Q: What does Stillinger-Weber (force field) give for Zn4SSe3 (space group Pm)?
A: The cell volume is 176.5 Å³, the number of formula units Z is 1 and the volume per atom is 22.07 Å³.

Task: estimate the HISS result for TiAg2 intermetallic (space group P6/mmm).
Answer: cell volume 51.30 Å³ and number of formula units Z 1

Task: estimate the SevenNet-l3i5 (machine-learned potential) result for YScAlN3 (space group P3m1).
Answer: cell volume (6 atoms) 69.43 Å³

Q: What does WC give for L10 PdMn?
A: The cell volume is 28.22 Å³ and the number of formula units Z is 1.

Task: estimate the DFT-HSE06 result for Sr6Te2S3Se (space group C2).
Answer: cell volume (Z = 2) 752.7 Å³

Q: What does r2SCAN+rVV10 give for HfMoZr2Se8 (space group C2/m)?
A: The cell volume is 575.3 Å³ and the number of atoms in the cell is 24.

Task: estimate the r2SCAN+rVV10 result for InSnBi intermetallic (space group R3m).
Answer: cell volume (hexagonal axes) 258.3 Å³ and number of atoms in the cell 9

Task: estimate the DFT-r2SCAN result for UPSe (space group P4/nmm).
Answer: cell volume 130.1 Å³, number of formula units Z 2 and volume per atom 21.68 Å³

Task: estimate the DFT (LDA) result for NiZnInBi intermetallic (space group P3m1).
Answer: cell volume (4 atoms) 77.09 Å³

Task: estimate the PET-MAD-S 1.6 (machine-learned potential) result for β-molybdenum monoboride.
Answer: cell volume 82.50 Å³ and number of formula units Z 4

Q: What does DFT-r2SCAN give for the europium magnesium germanide Eu3Mg5Ge5 (space group Pnma)?
A: The cell volume (Z = 4) is 1187 Å³.

Task: estimate the DFT-r2SCAN result for Ta3Mn2 intermetallic (space group P4/mmm).
Answer: cell volume (10 atoms) 149.5 Å³

Task: estimate the DFT-HSE06 result for the zinc indium sulfide Zn2In2S5 (space group R3m).
Answer: cell volume (hexagonal axes, 27 atoms) 601.8 Å³

Q: What does DFT-r2SCAN give for SnPbSSe (space group R-3m)?
A: The cell volume (hexagonal axes) is 646.8 Å³ and the number of formula units Z is 6.

Task: estimate the DFT (LDA) result for rock-salt scandium mononitride.
Answer: cell volume (Z = 4) 86.99 Å³

Q: What does revTPSS give for KTP-type rubidium titanyl phosphate?
A: The cell volume is 906.9 Å³ and the number of atoms in the cell is 64.